{"compound": "Au2SnBi", "space_group": "Cm, no. 8", "method": "LDA", "theoretical band gap [eV]": 0.00}
{"compound": "Pd8InGa2", "space_group": "Immm", "method": "HSEsol", "theoretical band gap [eV]": 0.00}